rhombohedral Lu₂SSe₂ (No. 166)
functional: rev-vdW-DF2
cell volume (hexagonal axes, Z = 3): 380.4 Å³
volume per atom: 25.36 Å³

tetragonal BeCaSe₂ (No. 122)
functional: PET-OMat-S (machine-learned potential)
cell volume: 361.2 Å³
number of atoms in the cell: 16

hexagonal O₂Sn (No. 180)
functional: rigid-ion Morse (force field)
volume of the unit cell: 216.3 Å³
number of formula units Z: 3

rhombohedral Cl₈Co₂CrRb (No. 148)
functional: r2SCAN+U+rVV10
unit-cell volume (hexagonal axes): 864.0 Å³
number of atoms in the cell: 36

alpha-cristobalite-like CO2 (P41212)
functional: DFT-PBEsol
cell volume (Z = 4): 90.62 Å³

monoclinic CoIn₂Na₃O₆ (No. 12)
functional: DFT-r2SCAN
unit cell volume: 273.3 Å³
number of formula units Z: 2

hexagonal BaCuSb (No. 194)
functional: revPBE0
volume of the unit cell (6 atoms): 179.9 Å³
volume per atom: 29.98 Å³

tetragonal KMg₂Na₂Sb₄ (No. 129)
functional: DFT-r2SCAN
volume of the unit cell (Z = 2): 530.8 Å³

hexagonal BaGaPd₂ (No. 194)
functional: DFT-PBEsol
cell volume V: 183.0 Å³
number of formula units Z: 2

tetragonal Cl₂Cs₂F₂Pb (No. 139)
functional: r2SCAN+rVV10
cell volume (Z = 2): 404.9 Å³

cubic F₆Mo
functional: optB86b-vdW
unit-cell volume: 261.4 Å³
number of atoms in the cell: 14
volume per atom: 18.67 Å³

rhombohedral C₅Mo₂Si₃ (No. 160)
functional: DFT-r2SCAN
unit-cell volume (hexagonal axes): 340.6 Å³
number of atoms in the cell: 30
volume per atom: 11.35 Å³

Pb3MgSe4 (I4/mmm)
functional: DFT-PBEsol
unit cell volume: 427.0 Å³
number of formula units Z: 2

monoclinic GeS₂ (No. 4)
functional: DFT-PBEsol
volume of the unit cell: 291.8 Å³
number of atoms in the cell: 12

orthorhombic HfN₆Nb₂TiZr₂ (No. 38)
functional: revPBE
volume of the unit cell: 274.0 Å³
number of atoms in the cell: 24
volume per atom: 11.42 Å³

D019 GaTi₃ (No. 194)
functional: DFT-PBEsol
unit-cell volume: 125.9 Å³
number of formula units Z: 2

MgZn4Se4Te (Cm)
functional: PET-OMAD-S (machine-learned potential)
conventional cell volume: 483.8 Å³
number of formula units Z: 2

orthorhombic La₂MgO₄ (No. 64)
functional: vdW-DF2
volume of the unit cell (Z = 4): 414.5 Å³
volume per atom: 14.80 Å³

Ga2S3 (Pmmn)
functional: r2SCAN+rVV10
unit-cell volume (Z = 2): 223.8 Å³
volume per atom: 22.38 Å³

triclinic CuMn₆O₁₃ (No. 2)
functional: r2SCAN+U
cell volume (40 atoms): 426.0 Å³

hexagonal Ag₂Al₃Cu₃ (No. 187)
functional: DFT-PBE
unit cell volume: 126.3 Å³
number of atoms in the cell: 8
volume per atom: 15.79 Å³

tetragonal S₃SnZn₂ (No. 139)
functional: PET-MAD-S 1.6 (machine-learned potential)
cell volume V (12 atoms): 227.9 Å³

monoclinic Ge₂In₁₀SnTe₁₉Tl₂ (No. 5)
functional: r2SCAN+rVV10
unit cell volume: 2406 Å³
number of formula units Z: 2
volume per atom: 35.38 Å³

cubic CdSr (No. 221)
functional: DFT-r2SCAN
conventional cell volume (2 atoms): 65.81 Å³

PdCoSn4 (P4/mmm)
functional: PET-OMat-S (machine-learned potential)
unit cell volume: 130.4 Å³
number of atoms in the cell: 6
volume per atom: 21.73 Å³

MgCdZnTe3 (P3m1)
functional: DFT-PBEsol
unit-cell volume (6 atoms): 151.6 Å³

La2Pt3Pb2Bi2 (P3m1)
functional: r2SCAN+rVV10
unit cell volume (9 atoms): 241.4 Å³

orthorhombic BaHfO₆W₂ (No. 38)
functional: DFT-r2SCAN
volume of the conventional unit cell: 292.2 Å³
number of atoms in the cell: 20

monoclinic Ag₈Cu (No. 12)
functional: DFT-r2SCAN
unit cell volume (18 atoms): 300.2 Å³

Sn4SSe2Te (Pmmm)
functional: DFT-r2SCAN
conventional cell volume (8 atoms): 220.4 Å³

La2Co (R-3m)
functional: DFT-PBEsol
cell volume (hexagonal axes): 248.2 Å³
number of atoms in the cell: 9

orthorhombic B₆CeFeMn (No. 44)
functional: DFT-r2SCAN
unit cell volume (Z = 2): 164.9 Å³
volume per atom: 9.160 Å³